Computed values

Compound & Symmetry & Theory & Result \\
\hline
Cu2PS5 & P1 & r2SCAN+rVV10 & mean Bader charge (Cu) 0.63 e; mean Bader charge (P) 1.53 e; mean Bader charge (S) -0.56 e \\
V2RhC & P63/mmc & r2SCAN meta-GGA & mean Bader charge (V) 1.32 e; mean Bader charge (Rh) -0.89 e; mean Bader charge (C) -1.75 e \\
lithium barium technetium oxide LiBa₃Tc₂O₉ & P3̄m1 & r2SCAN meta-GGA & mean Bader charge (Li) 0.92 e; mean Bader charge (Ba) 1.61 e; mean Bader charge (Tc) 2.36 e; mean Bader charge (O) -1.16 e \\
Ca12 N1 P6 & R3̄ & r2SCAN+rVV10 & mean Bader charge (Ca) 1.35 e; mean Bader charge (P) -2.33 e; mean Bader charge (N) -2.17 e \\
C8H6ClN2S2 & P21 & r2SCAN+rVV10 & mean Bader charge (C) 0.14 e; mean Bader charge (H) 0.06 e; mean Bader charge (N) -1.35 e; mean Bader charge (S) 0.71 e; mean Bader charge (Cl) -0.25 e \\
CaNi2Cu & R3m & r2SCAN meta-GGA & mean Bader charge (Ca) 1.39 e; mean Bader charge (Ni) -0.48 e; mean Bader charge (Cu) -0.43 e \\
Ti2InGa & P4/mmm & r2SCAN meta-GGA & mean Bader charge (Ti) 0.89 e; mean Bader charge (In) -0.83 e; mean Bader charge (Ga) -0.95 e \\
lithium silver telluride LiAgTe & F4̄3m & r2SCAN meta-GGA & mean Bader charge (Li) 0.90 e; mean Bader charge (Ag) -0.18 e; mean Bader charge (Te) -0.72 e \\
francium rubidium hydride FrRbH₂ & P4/mmm & r2SCAN+rVV10 & mean Bader charge (Fr) 0.74 e; mean Bader charge (Rb) 0.79 e; mean Bader charge (H) -0.77 e \\
PtAuSb & C2/m & r2SCAN meta-GGA & mean Bader charge (Pt) -0.56 e; mean Bader charge (Au) -0.24 e; mean Bader charge (Sb) 0.80 e \\
nickel iron selenide Ni₂FeSe₄ & C2/m & r2SCAN meta-GGA & mean Bader charge (Ni) 0.58 e; mean Bader charge (Fe) 1.01 e; mean Bader charge (Se) -0.54 e \\
manganese titanium vanadium oxide MnTiV₂O₆ & P1 & r2SCAN+U & mean Bader charge (Mn) 1.55 e; mean Bader charge (Ti) 2.34 e; mean Bader charge (V) 1.96 e; mean Bader charge (O) -1.30 e \\
NbPdGa intermetallic & I4mm & r2SCAN meta-GGA & mean Bader charge (Nb) 0.79 e; mean Bader charge (Pd) -0.79 e; mean Bader charge (Ga) 0.00 e \\
lithium iridium hydride Li₃IrH₆ & Pnma & r2SCAN meta-GGA & mean Bader charge (Li) 0.89 e; mean Bader charge (Ir) -0.12 e; mean Bader charge (H) -0.43 e \\
NiPdPtCu intermetallic & I4̄m2 & r2SCAN meta-GGA & mean Bader charge (Ni) 0.40 e; mean Bader charge (Pd) -0.17 e; mean Bader charge (Pt) -0.55 e; mean Bader charge (Cu) 0.32 e \\
TiFeRuRh & F-43m & r2SCAN meta-GGA & mean Bader charge (Ti) 1.50 e; mean Bader charge (Fe) 0.52 e; mean Bader charge (Ru) -0.94 e; mean Bader charge (Rh) -1.08 e \\
Sr₃In₄Sn₂ intermetallic & C2/m & r2SCAN meta-GGA & mean Bader charge (Sr) 1.36 e; mean Bader charge (In) -0.44 e; mean Bader charge (Sn) -1.16 e \\
AgClO₄·H₂O & Pbca & r2SCAN+rVV10 & mean Bader charge (Ag) 0.79 e; mean Bader charge (H) 0.64 e; mean Bader charge (Cl) 3.27 e; mean Bader charge (O) -1.07 e \\
Er2GeI2 & P-3m1 & r2SCAN+rVV10 & mean Bader charge (Er) 1.71 e; mean Bader charge (Ge) -2.03 e; mean Bader charge (I) -0.69 e \\
Rb2SeS3 & C2/c & r2SCAN+rVV10 & mean Bader charge (Rb) 0.81 e; mean Bader charge (Se) 0.08 e; mean Bader charge (S) -0.57 e \\
N1 Si1 V3 & Cmcm & r2SCAN meta-GGA & mean Bader charge (V) 1.03 e; mean Bader charge (Si) -1.35 e; mean Bader charge (N) -1.73 e \\
HfCo5B2 & Immm & r2SCAN meta-GGA & mean Bader charge (Hf) 1.78 e; mean Bader charge (Co) -0.08 e; mean Bader charge (B) -0.69 e \\
La₃Ag₄Ga₄ intermetallic & Immm & r2SCAN meta-GGA & mean Bader charge (La) 1.51 e; mean Bader charge (Ag) -0.67 e; mean Bader charge (Ga) -0.46 e \\
Sr₂MgGa intermetallic & Fm3̄m & r2SCAN meta-GGA & mean Bader charge (Sr) 1.20 e; mean Bader charge (Mg) -0.61 e; mean Bader charge (Ga) -1.80 e \\
Ba₃CaPb₂ intermetallic & Ibam & r2SCAN meta-GGA & mean Bader charge (Ba) 1.12 e; mean Bader charge (Ca) 1.28 e; mean Bader charge (Pb) -2.32 e \\
F1 Mn3 O5 & C2/m & r2SCAN+U & mean Bader charge (Mn) 2.01 e; mean Bader charge (O) -1.06 e; mean Bader charge (F) -0.74 e \\
calcium rhodium platinum nitride Ca₂RhPtN & P4/mmm & r2SCAN meta-GGA & mean Bader charge (Ca) 1.42 e; mean Bader charge (Rh) -0.05 e; mean Bader charge (Pt) -1.45 e; mean Bader charge (N) -1.34 e \\
Ba3RhAu & P21/m & r2SCAN meta-GGA & mean Bader charge (Ba) 1.01 e; mean Bader charge (Rh) -1.63 e; mean Bader charge (Au) -1.39 e \\
VW₂Mo₃ intermetallic & Cmmm & r2SCAN meta-GGA & mean Bader charge (V) 0.82 e; mean Bader charge (W) -0.32 e; mean Bader charge (Mo) -0.06 e \\
In(SeO3)F & P21/m & r2SCAN meta-GGA & mean Bader charge (In) 2.15 e; mean Bader charge (Se) 2.11 e; mean Bader charge (O) -1.16 e; mean Bader charge (F) -0.78 e \\
La₂ZnGa intermetallic & P4/mmm & r2SCAN meta-GGA & mean Bader charge (La) 1.17 e; mean Bader charge (Zn) -1.02 e; mean Bader charge (Ga) -1.32 e \\
Ni₂Rh₄Pt₃ intermetallic & C2/m & r2SCAN meta-GGA & mean Bader charge (Ni) 0.37 e; mean Bader charge (Rh) 0.08 e; mean Bader charge (Pt) -0.35 e \\